First-principles data

We ran r2SCAN meta-GGA on triclinic NaAgZr2F11 [#2] and found that its rms atomic displacement of sodium per Cartesian direction at 298 K is 0.165 Å, its rms atomic displacement of silver per Cartesian direction at 298 K is 0.105 Å, its rms atomic displacement of zirconium per Cartesian direction at 298 K is 0.104 Å and its rms atomic displacement of fluorine per Cartesian direction at 298 K is 0.166 Å.

When CsPrZnTe3 [Cmcm] is calculated with r2SCAN+rVV10, the rms atomic displacement of cesium per Cartesian direction at 298 K is 0.168 Å, the rms atomic displacement of praseodymium per Cartesian direction at 298 K is 0.123 Å, the rms atomic displacement of zinc per Cartesian direction at 298 K is 0.140 Å and the rms atomic displacement of tellurium per Cartesian direction at 298 K is 0.123 Å.

When alpha-beryllium hydride [#72] is calculated with r2SCAN meta-GGA, the rms atomic displacement of beryllium per Cartesian direction at 298 K is 0.109 Å and the rms atomic displacement of hydrogen per Cartesian direction at 298 K is 0.170 Å.

We ran r2SCAN+U on tetragonal Fr2SrV4O12 [#123] and found that its rms atomic displacement of francium per Cartesian direction at 298 K is 0.122 Å, its rms atomic displacement of strontium per Cartesian direction at 298 K is 0.096 Å, its rms atomic displacement of vanadium per Cartesian direction at 298 K is 0.089 Å and its rms atomic displacement of oxygen per Cartesian direction at 298 K is 0.138 Å.

When Ta6Co16Si7 G phase is calculated with r2SCAN meta-GGA, the rms atomic displacement of tantalum per Cartesian direction at 298 K is 0.059 Å, the rms atomic displacement of cobalt per Cartesian direction at 298 K is 0.057 Å and the rms atomic displacement of silicon per Cartesian direction at 298 K is 0.060 Å.

When hexagonal Tl3Ga9O2S13 [#174] is calculated with r2SCAN meta-GGA, the rms atomic displacement of thallium per Cartesian direction at 298 K is 0.246 Å, the rms atomic displacement of gallium per Cartesian direction at 298 K is 0.103 Å, the rms atomic displacement of oxygen per Cartesian direction at 298 K is 0.110 Å and the rms atomic displacement of sulfur per Cartesian direction at 298 K is 0.130 Å.

When WAl12 [Im-3] is calculated with r2SCAN meta-GGA, the rms atomic displacement of tungsten per Cartesian direction at 298 K is 0.055 Å and the rms atomic displacement of aluminum per Cartesian direction at 298 K is 0.085 Å.

When tetragonal Ba2CuIrO6 [#87] is calculated with r2SCAN meta-GGA, the rms atomic displacement of barium per Cartesian direction at 298 K is 0.081 Å, the rms atomic displacement of copper per Cartesian direction at 298 K is 0.082 Å, the rms atomic displacement of iridium per Cartesian direction at 298 K is 0.059 Å and the rms atomic displacement of oxygen per Cartesian direction at 298 K is 0.095 Å.

We ran r2SCAN meta-GGA on hexagonal HfZrN2 [#194] and found that its rms atomic displacement of hafnium per Cartesian direction at 298 K is 0.051 Å, its rms atomic displacement of zirconium per Cartesian direction at 298 K is 0.046 Å and its rms atomic displacement of nitrogen per Cartesian direction at 298 K is 0.058 Å.

We ran r2SCAN+rVV10 on perovskite barium zirconium sulfide [#62] and found that its rms atomic displacement of barium per Cartesian direction at 298 K is 0.119 Å, its rms atomic displacement of zirconium per Cartesian direction at 298 K is 0.088 Å and its rms atomic displacement of sulfur per Cartesian direction at 298 K is 0.109 Å.

We ran r2SCAN meta-GGA on tetragonal SnRuSbO6 [#102] and found that its rms atomic displacement of tin per Cartesian direction at 298 K is 0.053 Å, its rms atomic displacement of ruthenium per Cartesian direction at 298 K is 0.048 Å, its rms atomic displacement of antimony per Cartesian direction at 298 K is 0.050 Å and its rms atomic displacement of oxygen per Cartesian direction at 298 K is 0.073 Å.

When r-BS [R-3m] is calculated with r2SCAN+rVV10, the rms atomic displacement of boron per Cartesian direction at 298 K is 0.076 Å and the rms atomic displacement of sulfur per Cartesian direction at 298 K is 0.071 Å.

We ran r2SCAN meta-GGA on hauerite (manganese disulfide) and found that its rms atomic displacement of manganese per Cartesian direction at 298 K is 0.102 Å and its rms atomic displacement of sulfur per Cartesian direction at 298 K is 0.089 Å.

We ran r2SCAN+rVV10 on rhombohedral In2Se3 (indium(III) selenide) [#167] and found that its rms atomic displacement of indium per Cartesian direction at 298 K is 0.117 Å and its rms atomic displacement of selenium per Cartesian direction at 298 K is 0.104 Å.

We ran r2SCAN meta-GGA on rhombohedral Ti3W(PO4)6 [#146] and found that its rms atomic displacement of titanium per Cartesian direction at 298 K is 0.070 Å, its rms atomic displacement of tungsten per Cartesian direction at 298 K is 0.060 Å, its rms atomic displacement of phosphorus per Cartesian direction at 298 K is 0.072 Å and its rms atomic displacement of oxygen per Cartesian direction at 298 K is 0.115 Å.

When CaMgAu [Pnma] is calculated with r2SCAN meta-GGA, the rms atomic displacement of calcium per Cartesian direction at 298 K is 0.109 Å, the rms atomic displacement of magnesium per Cartesian direction at 298 K is 0.110 Å and the rms atomic displacement of gold per Cartesian direction at 298 K is 0.107 Å.

When orthorhombic Li2UO4 (lithium uranate) [#62] is calculated with r2SCAN meta-GGA, the rms atomic displacement of lithium per Cartesian direction at 298 K is 0.147 Å, the rms atomic displacement of uranium per Cartesian direction at 298 K is 0.065 Å and the rms atomic displacement of oxygen per Cartesian direction at 298 K is 0.094 Å.

When olivine-type NaGdGeO4 is calculated with r2SCAN meta-GGA, the rms atomic displacement of sodium per Cartesian direction at 298 K is 0.111 Å, the rms atomic displacement of gadolinium per Cartesian direction at 298 K is 0.072 Å, the rms atomic displacement of germanium per Cartesian direction at 298 K is 0.072 Å and the rms atomic displacement of oxygen per Cartesian direction at 298 K is 0.092 Å.

When orthorhombic ZrSe [#62] is calculated with r2SCAN meta-GGA, the rms atomic displacement of zirconium per Cartesian direction at 298 K is 0.068 Å and the rms atomic displacement of selenium per Cartesian direction at 298 K is 0.070 Å.

We ran r2SCAN+rVV10 on orthorhombic Ba3GaS4Cl [#62] and found that its rms atomic displacement of barium per Cartesian direction at 298 K is 0.111 Å, its rms atomic displacement of gallium per Cartesian direction at 298 K is 0.094 Å, its rms atomic displacement of sulfur per Cartesian direction at 298 K is 0.117 Å and its rms atomic displacement of chlorine per Cartesian direction at 298 K is 0.135 Å.

We ran r2SCAN+U on triclinic AgCoPO4 [#2] and found that its rms atomic displacement of silver per Cartesian direction at 298 K is 0.140 Å, its rms atomic displacement of cobalt per Cartesian direction at 298 K is 0.086 Å, its rms atomic displacement of phosphorus per Cartesian direction at 298 K is 0.076 Å and its rms atomic displacement of oxygen per Cartesian direction at 298 K is 0.103 Å.

We ran r2SCAN meta-GGA on 10H-silicon carbide [#156] and found that its rms atomic displacement of silicon per Cartesian direction at 298 K is 0.049 Å and its rms atomic displacement of carbon per Cartesian direction at 298 K is 0.054 Å.

We ran r2SCAN+U on tetragonal NiCoGaO4 [#91] and found that its rms atomic displacement of nickel per Cartesian direction at 298 K is 0.060 Å, its rms atomic displacement of cobalt per Cartesian direction at 298 K is 0.050 Å, its rms atomic displacement of gallium per Cartesian direction at 298 K is 0.058 Å and its rms atomic displacement of oxygen per Cartesian direction at 298 K is 0.065 Å.

When trigonal CaPtF6 (calcium hexafluoroplatinate) [#163] is calculated with r2SCAN meta-GGA, the rms atomic displacement of calcium per Cartesian direction at 298 K is 0.118 Å, the rms atomic displacement of platinum per Cartesian direction at 298 K is 0.101 Å and the rms atomic displacement of fluorine per Cartesian direction at 298 K is 0.146 Å.

We ran r2SCAN meta-GGA on low-temperature libethenite (copper hydroxyphosphate) and found that its rms atomic displacement of copper per Cartesian direction at 298 K is 0.103 Å, its rms atomic displacement of hydrogen per Cartesian direction at 298 K is 0.164 Å, its rms atomic displacement of phosphorus per Cartesian direction at 298 K is 0.077 Å and its rms atomic displacement of oxygen per Cartesian direction at 298 K is 0.106 Å.

When rhombohedral ZnPdF6 [#148] is calculated with r2SCAN meta-GGA, the rms atomic displacement of zinc per Cartesian direction at 298 K is 0.089 Å, the rms atomic displacement of palladium per Cartesian direction at 298 K is 0.076 Å and the rms atomic displacement of fluorine per Cartesian direction at 298 K is 0.110 Å.

When cubic Cd8Te7Se [#216] is calculated with r2SCAN+rVV10, the rms atomic displacement of cadmium per Cartesian direction at 298 K is 0.160 Å, the rms atomic displacement of tellurium per Cartesian direction at 298 K is 0.140 Å and the rms atomic displacement of selenium per Cartesian direction at 298 K is 0.135 Å.

When cubic ZrRh3B [#221] is calculated with r2SCAN meta-GGA, the rms atomic displacement of zirconium per Cartesian direction at 298 K is 0.071 Å, the rms atomic displacement of rhodium per Cartesian direction at 298 K is 0.073 Å and the rms atomic displacement of boron per Cartesian direction at 298 K is 0.070 Å.

We ran r2SCAN meta-GGA on AgAlGe2O6 [C2/c] and found that its rms atomic displacement of silver per Cartesian direction at 298 K is 0.154 Å, its rms atomic displacement of aluminum per Cartesian direction at 298 K is 0.091 Å, its rms atomic displacement of germanium per Cartesian direction at 298 K is 0.086 Å and its rms atomic displacement of oxygen per Cartesian direction at 298 K is 0.116 Å.

We ran r2SCAN+U on tetragonal FeCrTeO6 [#102] and found that its rms atomic displacement of iron per Cartesian direction at 298 K is 0.061 Å, its rms atomic displacement of chromium per Cartesian direction at 298 K is 0.053 Å, its rms atomic displacement of tellurium per Cartesian direction at 298 K is 0.048 Å and its rms atomic displacement of oxygen per Cartesian direction at 298 K is 0.070 Å.

When zincblende cobalt(II) oxide is calculated with r2SCAN+U, the rms atomic displacement of cobalt per Cartesian direction at 298 K is 0.086 Å and the rms atomic displacement of oxygen per Cartesian direction at 298 K is 0.086 Å.

When monoclinic CaAl2SiO6 [#9] is calculated with r2SCAN meta-GGA, the rms atomic displacement of calcium per Cartesian direction at 298 K is 0.073 Å, the rms atomic displacement of aluminum per Cartesian direction at 298 K is 0.061 Å, the rms atomic displacement of silicon per Cartesian direction at 298 K is 0.057 Å and the rms atomic displacement of oxygen per Cartesian direction at 298 K is 0.072 Å.